Calculated properties

Tl₃La₂PuTe₆ (space group C2/m, no. 12) by r²SCAN+rVV10 → occupation n_6d per Pu atom 2.1, occupation n_5f per Pu atom 5.3, VBM-referenced center of mass of the occupied Pu 5f partial DOS -0.86 eV, occupation n_5s per Te atom 1.7, VBM-referenced center of mass of the occupied Te 5s partial DOS -10.49 eV, occupation n_5p per Te atom 4.4
Sr₈Cu₃In₄N₅ (space group Immm, no. 71) by r²SCAN → average Bader charge of Sr 1.38 e, average Bader charge of Cu 0.12 e, average Bader charge of In -0.66 e, average Bader charge of N -1.75 e
SmTl (space group P4/mmm, no. 123) by r²SCAN → occupation n_5d per Sm atom 2.1, barycentre of the filled part of the Sm 5d band referenced to the Fermi energy -1.86 eV, occupation n_6s per Tl atom 1.3, barycentre of the filled part of the Tl 6s band referenced to the Fermi energy -6.83 eV, occupation n_6p per Tl atom 2.1, barycentre of the filled part of the Tl 6p band referenced to the Fermi energy -1.80 eV
Ce₃Re₂N₆ (space group I4/mmm, no. 139) by r²SCAN → volume magnetization μ0M 0.11 T, electron spin polarisation at εF 68 %
BaMg₅Ag₂ (space group Immm, no. 71) by r²SCAN → volume 25.6 Å^3/atom
Na2MgCoF7 (space group Imma) by HSE06 → computed minimum direct band gap 4.33 eV
KRb₂VO₄ (space group I4̄2m, no. 121), at 2.5 GPa by PET-MAD-S 1.6+D3(BJ) (machine-learned potential) → volume 18.8 Å^3/atom
Fe₃SnC (space group Pm3̄m, no. 221), In_Sn, on 1 of 8 sublattice sites by r²SCAN → electron spin polarization in an energy window around EF -47.53 %, maximum spin magnetic moment on a single atom 2.104 μB